Simulation summary

crystal	symmetry	functional	remark	result
IrHgS4	P2/m	PET-MAD-S 1.6 (machine-learned potential)	-	unit cell volume 118.8 Å³; number of formula units Z 1; volume per atom 19.80 Å³
La2Ni2Zn	C2/m	DFT-PBEsol	-	unit cell volume 195.5 Å³; number of formula units Z 2
intermetallic Ti2Ni3Zn	P-3m1, no. 164	DFT (r2SCAN)	-	unit cell volume 152.3 Å³; number of formula units Z 2
NbMoC2	P63/mmc	TM	-	unit cell volume (8 atoms) 87.61 Å³
TaHf7N4 (tantalum hafnium nitride)	P3m1, no. 156	PET-OMat-S (machine-learned potential)	-	unit cell volume 183.1 Å³; number of formula units Z 1
Pd2Ca2TeSeO12	C2, no. 5	DFT-PBEsol	-	unit cell volume 448.6 Å³; number of atoms in the cell 36; volume per atom 12.46 Å³
La3Mn5TiO14 (lanthanum manganese titanium oxide)	P321, no. 150	PBE+U	-	unit cell volume (23 atoms) 318.3 Å³
Sc2Co3Ir3B4	Cmmm	hybrid DFT (HSE06)	doubtful: it relaxed to a cell whose proportions differ from the given one's by over 8%	unit cell volume 276.0 Å³; number of atoms in the cell 24; volume per atom 11.50 Å³
bridgmanite (MgSiO3)	Pnma	PET-MAD-S 1.6 (machine-learned potential)	-	unit cell volume (Z = 4) 162.5 Å³; volume per atom 8.125 Å³
ZnO (zinc oxide)	P6_3, no. 173	hybrid DFT (HSE06)	-	unit cell volume 346.9 Å³; number of atoms in the cell 28
BiNa2SbO6	R3, no. 146	DFT-PBEsol	-	unit cell volume (hexagonal axes) 372.2 Å³; number of formula units Z 3; volume per atom 12.41 Å³
In5BN6	R3, no. 146	MACE-MPA-0 (machine-learned potential)	-	unit cell volume (hexagonal axes, 36 atoms) 495.0 Å³
PbErInCl6 (lead erbium indium chloride)	P-31c, no. 163	r2SCAN+rVV10	-	unit cell volume (Z = 2) 570.8 Å³
ordered Ga0.5Al0.5As	Pmn2_1, no. 31	DFT (r2SCAN)	-	unit cell volume (8 atoms) 182.6 Å³; volume per atom 22.83 Å³
AuAgZn2	Fm-3m	vdW-DF-cx	-	unit cell volume 245.5 Å³; number of atoms in the cell 16; volume per atom 15.34 Å³
intermetallic PdCu4	I4/m, no. 87	r2SCAN+SOC	-	unit cell volume (10 atoms) 122.0 Å³
intermetallic ZrTiAg	P4/nmm, no. 129	vdW-DF2	-	unit cell volume (Z = 2) 122.7 Å³
Mg3CTe	Pm-3m, no. 221	SevenNet-l3i5 (machine-learned potential)	-	unit cell volume 90.89 Å³; number of formula units Z 1; volume per atom 18.18 Å³
TlAg31S16 (thallium silver sulfide)	Imm2, no. 44	r2SCANh	-	unit cell volume 2004 Å³; number of formula units Z 2
hcp Mg	P6_3/mmc, no. 194	MEAM (force field)	-	unit cell volume 46.35 Å³; number of atoms in the cell 2
Ca2Cu4SiAs3	P-4m2	DFT-PBEsol	-	unit cell volume 167.1 Å³; number of atoms in the cell 10
Al12Zn4GeN2O27	P-1, no. 2	r2SCAN+rVV10	-	unit cell volume 450.8 Å³; number of atoms in the cell 46
Sr2Pd6Sb	C2/m	DFT (r2SCAN)	-	unit cell volume 362.5 Å³; number of atoms in the cell 18
InSi2 (indium silicide)	R-3m, no. 166	DFT (r2SCAN)	-	unit cell volume (hexagonal axes, Z = 3) 191.1 Å³
YSc6InN8 (yttrium scandium indium nitride)	C2/m, no. 12	SevenNet-0 (machine-learned potential)	-	unit cell volume 387.8 Å³; number of formula units Z 2
lanthanum orthoferrite (FeLaO3)	-	DFT (r2SCAN)	-	unit cell volume (Z = 4) 242.8 Å³
Cs2FeF4 (cesium iron fluoride)	I4/mmm, no. 139	DFT (r2SCAN)	-	unit cell volume (Z = 2) 271.8 Å³
BaCaZr2O6 (barium calcium zirconium oxide)	Imm2, no. 44	DFT (r2SCAN)	-	unit cell volume 279.6 Å³; number of formula units Z 2
FeRhF6 (iron rhodium fluoride)	R-3, no. 148	DFT-PBE	-	unit cell volume (hexagonal axes, 24 atoms) 317.3 Å³
Hg4S3Te	Amm2	DFT (r2SCAN)	-	unit cell volume 452.8 Å³; number of formula units Z 2
CaAg3Sb2 (calcium silver antimonide)	Immm, no. 71	DFT (r2SCAN)	-	unit cell volume (Z = 4) 565.0 Å³; volume per atom 23.54 Å³
Cr4Sn	I4/m	HSEsol+SOC	-	unit cell volume 124.6 Å³; number of atoms in the cell 10